According to r²SCAN+rVV10, H2BOF3 (P21/c) has a number of electrons in occupied 2p states per F atom of 5.5 and a mean energy of the filled fluorine 2p states measured from the valence band edge of -1.96 eV.
At the HSE06 level, a F<sub>O</sub> center in Ag1 Al1 Cd2 O4 (I-42m, tetragonal) shows a (0/+1) donor level above the valence band of 1.34 eV and a (0/+1) donor level below the conduction band of 0.02 eV.
According to PBEsol, a neutral Sn vacancy in Ni3InSnSe2 (R-3m) (28-atom cell, from the pure elements) has a formation energy of 1.6 eV.
At the r2SCAN level, HfTiGe4 (Amm2) shows a L* of 79, an a* of 2, a colour coordinate b* of 0.00 and a chroma C* of 2.
According to r²SCAN with HSE06 band edges, a F<sub>S</sub> center in ordered CaSe<sub>0.2</sub>S<sub>0.8</sub> (C2/m, monoclinic) (site 4i at 0.4 0 0.1) has a (0/+1) donor level above the valence band of 3.18 eV and a (0/+1) donor level below the conduction band of 0.05 eV.
At the r²SCAN+rVV10 with HSE06 band edges level, a W<sub>0.25</sub>Mo<sub>0.75</sub>Se<sub>2</sub>/HfSSe van der Waals heterostructure (remark: this method failed a lab check: barrier for holes) shows a barrier height for holes going from HfSSe to W0.25Mo0.75Se2 of -0.637 eV.
According to r²SCAN+rVV10, a-In<sub>19</sub>Sn<sub>11</sub>Se<sub>70</sub> (remark: a learned potential made the glass) has a density of 5.175 g/cm3, a Young's modulus of elasticity of 25.044 GPa, a mean coordination number ⟨r⟩ of 3.159, a mean bond distance of 2.636 Å and an energy of formation ΔE<sub>f</sub> of -0.340 eV per atom.
According to r²SCAN + spin-orbit coupling, p-type conduction in double perovskite NaCa<sub>2</sub>IO<sub>6</sub> (remark: The holes are so heavy that they may hop rather than move in bands, which the calculation assumes) has a largest ratio of power factor to scattering time at room temperature of 8.4 ×10¹⁰ W/(m K² s), a largest ratio of power factor to scattering time at 600 K of 6.2 ×10¹⁰ W/(m K² s) and a largest ratio of power factor to scattering time at 900 K of 5.4 ×10¹⁰ W/(m K² s).
According to r²SCAN + spin-orbit coupling, Fe1 Ge1 La1 N1 (P4/nmm, tetragonal) has a total spin magnetisation (μ₀M_spin) of 0.39 T.
According to r2SCAN, Mg1 O9 Sb2 Sr3 (P-3m1, trigonal) has a number of electrons in occupied 5s states per Sb atom of 0.6, a mean energy of the filled antimony 5s states measured from the valence band edge of -8.20 eV, a number of electrons in occupied 5p states per Sb atom of 1.0, a mean energy of the filled antimony 5p states measured from the valence band edge of -4.75 eV, a number of electrons in occupied 2p states per O atom of 5.2 and a mean energy of the filled oxygen 2p states measured from the valence band edge of -2.17 eV.
According to r²SCAN+rVV10, the 193Ir Mössbauer spectrum of NaAg2IrBr8 (P-1) has an Ir isomer shift δ (vs. Ir metal) of -1.63 mm/s.
At the r2SCAN level, Ga1 Y2 Zn16 (R3m, rhombohedral) shows a second-order elastic constant C<sub>11</sub> of 176 GPa, a second-order elastic constant C<sub>12</sub> of 56.6 GPa, a second-order elastic constant C<sub>13</sub> of 48.0 GPa, a second-order elastic constant C<sub>33</sub> of 196 GPa, a second-order elastic constant C<sub>44</sub> of 65.8 GPa and a second-order elastic constant C<sub>14</sub> of -0.6 GPa.
At the r2SCAN level, an a-Hf<sub>0.9</sub>P<sub>0.1</sub>O<sub>2.05</sub> gate dielectric on SiGe<sub>3</sub> (remark: a learned potential made the glass; this method failed its lab check) shows a ρ (insulator) of 7.890 g/cm3 and an electronic contribution to the insulator's dielectric constant of 3.759.
According to r2SCAN, Pd6InSn (P4/mmm) has a Pd 4d partial density of states at the Fermi level per eV per Pd atom of 0.62, an In 5s partial density of states at the Fermi level per eV per In atom of 0.19, an In 5p partial density of states at the Fermi level per eV per In atom of 0.18, a Sn 5s partial density of states at the Fermi level per eV per Sn atom of 0.16 and a Sn 5p partial density of states at the Fermi level per eV per Sn atom of 0.23.
At the r2SCAN level, Ag1 Cu2 Sc3 Se6 (11-22) (P31m, trigonal) shows a surface energy σ of 0.4 J/m².
According to HSE06, Zn6NPBi2 (Fm-3m) has a theoretical VBM–CBM gap of 0.0 eV.
At the r2SCAN level, Li2 Mg2 O6 Te1 (C2/m, monoclinic) shows a mean atomic volume of 10 Å³/atom.
At the r2SCAN level, Cu3Zn3Ga (Cmmm) shows a mean atomic volume of 14 Å³/atom.
At the r2SCAN level, Au2 Pd9 V1 (P4/mmm, tetragonal) shows a V-site μ<sub>spin</sub> magnitude (incl. SOC) of 1.43 μB.
According to r²SCAN+U, Nb1 O6 V2 (C2/m, monoclinic) has a formation energy per atom of -2.7 eV per atom.
According to r²SCAN+rVV10, Ag2 Hg1 S3 Se1 Sn1 (Cm, monoclinic) (remark: without LO-TO splitting) has a top zone-centre optical mode of 338 cm⁻¹.
At the r2SCAN level, Sr3Mg2In4 (C2/m) shows a shear modulus of elasticity of 21.1 GPa, a Young's modulus of elasticity of 51.9 GPa, a negative ratio of transverse to axial strain of 0.23, a density of 4.58 g/cm3, a bulk modulus −V(∂P/∂V) of 29.0 GPa and a universal anisotropy factor A<sub>U</sub> of 1.6.
At the r2SCAN level, GaAl2As3 (I-4m2) (+2.4% biaxial strain in the (110) plane) shows a strain-induced change in total energy of 9.452 meV/atom and an avg. in-plane stress (+ = tension) of 2.695 GPa.
According to r²SCAN shifted to the HSE06 gap, Cs2 H2 O4 Pu1 (P-1, triclinic) has an index of refraction at 589 nm for light polarized 18° from the c-axis of 1.72, a n(589 nm, E nearly ⊥ ac) of 1.75 and a RI at 589 nm (vibration direction 6° from a) of 2.12.
According to r2SCAN, Co1 Te2 Ti6 (P-62m, hexagonal) has an average atomic basin volume of titanium from Bader analysis of 12.7 Å^3, an average atomic basin volume of cobalt from Bader analysis of 21.5 Å^3 and an average atomic basin volume of tellurium from Bader analysis of 28.7 Å^3.
At the r²SCAN+U level, Mn1 O11 Rb2 U3 (R-3c, rhombohedral) shows a Curie temp. of 8.7 K, a T<sub>MFA</sub> of 12 K, a Curie–Weiss θ of 12 K, an energy span of the magnon dispersion of 2.4 meV, a D<sub>sw</sub> of 8.4 meV Å² and an exchange stiffness of 0.06 pJ/m.
According to r²SCAN+rVV10, La4YS7 (Cm) has a D(E<sub>F</sub>) of 0.14 per eV per atom.
According to r2SCAN, Au3 Cu3 Ga1 (P6<sub>3</sub>/m, hexagonal) has a bulk resistivity times mean free path along the axis where the product is largest of 15.4 ×10⁻¹⁶ Ω m².
According to r2SCAN, Au2 La1 Pt3 (P6/mmm, hexagonal) has a bulk resistivity times mean free path along the axis where the product is largest of 19.3 ×10⁻¹⁶ Ω m².
At the r2SCAN level, Nb5 Rh1 Ti2 (Pbam, orthorhombic) shows an unscreened Drude plasma energy of 5.06 eV, a smallest principal value of unscreened ħω_p of 3.68 eV, a first (lowest) plasmon energy of 10.72 eV, a plasmonic figure of merit −ε′/ε″ at 633 nm of 0.37, a solar absorptance α<sub>s</sub> (opaque) of 32 % and a T<sub>lum</sub> (film thickness 10 nm) of 20 %.
According to r²SCAN+U, Co2 F6 Sr1 (P-31m, trigonal) has a fully spin-polarised energy range at the top of the valence band of 0.69 eV and a CBM offset between the two spin channels of 0.37 eV.
At the r2SCAN level, Co1 Ge1 Mn2 (Imm2, orthorhombic) (at 300 K) shows a frequency ω at which the normalized cumulative κ<sub>L</sub> reaches 50% of 99 cm⁻¹ and a frequency ω at which the normalized cumulative κ<sub>L</sub> reaches 90% of 199 cm⁻¹.